crystal; space group; method; total spin moment [μB per formula unit]
Mn5S8; C2/m; TPSS; 2.00